Within r2SCAN+rVV10, WTiMo2Te8 (tungsten titanium molybdenum telluride) (space group Pmm2) is found to have a cell volume of 312.7 Å³ and a number of atoms in the cell of 12.

Within r²SCAN, Be2HgZnTe4 (beryllium mercury zinc telluride) (space group P3m1) is found to have a cell volume of 217.0 Å³ and a number of formula units Z of 1.

NaCl-type BaSe was studied in GGA-PBEsol, where its cell volume equals 281.0 Å³ and its number of formula units Z equals 4.

Within r2SCAN+D4, LuOI (space group P4/nmm) is found to have a cell volume (Z = 2) of 137.6 Å³.